When TiNBr on PtTe2 is calculated with r2SCAN+rVV10 with HSE06 band edges (remark: unreliable, as it has next to no gap), the conduction-band offset (TiNBr minus PtTe₂) is -0.894 eV.
When a bilayer with GeH on top of BiOBr is calculated with r2SCAN+rVV10 with HSE06 band edges, the conduction-band offset (GeH minus BiOBr) is 1.682 eV.
When MgBr2 on SbI3 is calculated with r2SCAN+rVV10 with HSE06 band edges, the conduction-band offset (MgBr₂ minus SbI₃) is 1.89 eV.
When a bilayer with GaS on top of WSe₂ is calculated with r2SCAN+rVV10 with HSE06 band edges, the conduction-band offset (GaS minus WSe₂) is -0.002 eV.
We ran r2SCAN+rVV10 with HSE06 band edges on HfSeS on PtS2 and found that its conduction-band offset (HfSeS minus PtS₂) is -0.454 eV.
We ran r2SCAN+rVV10 with HSE06 band edges on a bilayer with GaSe on top of ZrNBr and found that its conduction-band offset (GaSe minus ZrNBr) is 1.078 eV.
When a bilayer with ZrSSe on top of MoS₂ is calculated with r2SCAN+rVV10 with HSE06 band edges, the conduction-band offset (ZrSSe minus MoS₂) is -0.805 eV.
When ZrS3 on Cu2WS4 is calculated with r2SCAN+rVV10 with HSE06 band edges, the conduction-band offset (ZrS₃ minus Cu₂WS₄) is -0.743 eV.